melt-quenched amorphous Al–La–O (26.8 at.% Al, 13.2 at.% La and 60 at.% O); r2SCAN+rVV10 (remark: a learned potential made the glass; this method failed its lab check; its conductivities tend to be low); AF thermal conductivity at 300 K 0.888 W/m-K; heat diffusivity at 300 K 0.398 mm²/s
amorphous Ga9Se82S9; r2SCAN+rVV10 (remark: a learned potential made the glass; this method failed its lab check; its conductivities tend to be low); AF thermal conductivity at 300 K 0.135 W/m-K; heat diffusivity at 300 K 0.102 mm²/s